r2SCAN+rVV10 predicts that Si62B30C8 glass (ρ = 2.505 g/cm³) (remark: a learned potential made the glass) has an elastic modulus of 158 GPa, a bond length averaged over all bonds of 2.104 Å, an energy of formation ΔEf of 0.343 eV per atom and a pressure (−Tr(σ)/3) of -0.98 GPa. r2SCAN+rVV10 predicts that C81H19 glass (ρ = 2.910 g/cm³) (remark: a learned potential made the glass) has an elastic modulus of 607.965 GPa, an average coordination number of 3.716, a bond length averaged over all bonds of 1.506 Å, an energy of formation ΔEf of 0.422 eV per atom and a pressure (−Tr(σ)/3) of 22.730 GPa.